* La4AsP2Te in No. 10: r2SCAN+rVV10 ħω_p (intraband, unscreened) 3.22 eV, minimum unscreened ħω_p over polarizations 3.13 eV, lowest plasmon energy 0.99 eV, width Δ(ħω) of the transparency band above the plasmon 0.28 eV, total solar absorptance of an opaque surface 67 %, luminous transmittance of a 10 nm thick film 51 %
* TiOF in P21/c: GGA-PBEsol ρ 4.15 g cm⁻³, ΔE vs. competing phases 52 meV per atom, total DOS at the Fermi energy 0.08 per eV per atom [experiment: TiOF (rutile, P42/mnm): density 4.22 g/cm³ (X-ray density, X-ray cell)]
* P-3m1 Ta2C(0001) on I-42d CuGaSe2(101): r2SCAN+rVV10 (remark: this method failed a lab check: work of separation) work of separation per unit area 2.74 J/m²
* Pm-3m PdCu3(111) on P63/mmc BN(0001): r2SCAN+rVV10 shortest distance across the interface 2.97 Å, interfacial dipole energy 1.04 eV